DFT results

- Au$_6$Rh$_2$Ti [Immm, orthorhombic]: DFT-r2SCAN volume of the unit cell 296.4 Å³, number of atoms in the cell 18
- CoNb [Pmma, orthorhombic]: DFT-r2SCAN volume of the unit cell (4 atoms) 55.66 Å³
- LaNiGa5 [P4/mmm]: SevenNet-0 (machine-learned potential) volume of the unit cell (7 atoms) 133.1 Å³
- Ge$_4$IrNi$_3$ [P2$_1$/m, monoclinic]: DFT-PBE volume of the unit cell (16 atoms) 230.0 Å³
- C$_4$NbTaTi$_2$ [Pmmm, orthorhombic]: DFT-HSE06 volume of the unit cell 84.25 Å³, number of formula units Z 1
- SbTh$_3$ [I-4, tetragonal]: DFT-r2SCAN volume of the unit cell 1025 Å³, number of atoms in the cell 32
- LaLuO$_3$ [P3m1, trigonal]: DFT-r2SCAN volume of the unit cell (5 atoms) 73.15 Å³, volume per atom 14.63 Å³
- H8PNF2 [F-43m]: DFT-r2SCAN volume of the unit cell 365.2 Å³, number of atoms in the cell 48
- SSeZr [Imma, orthorhombic]: DFT-PBEsol volume of the unit cell 573.1 Å³, number of formula units Z 8
- BiIn$_4$P$_3$ [P-43m, cubic]: DFT-r2SCAN volume of the unit cell (8 atoms) 228.6 Å³
- N$_3$TaW$_2$ [P31m, trigonal]: PET-OMAD-S (machine-learned potential) volume of the unit cell (12 atoms) 143.5 Å³, volume per atom 11.96 Å³
- CaMgSi [F-43m, cubic]: DFT-r2SCAN volume of the unit cell (Z = 4) 305.4 Å³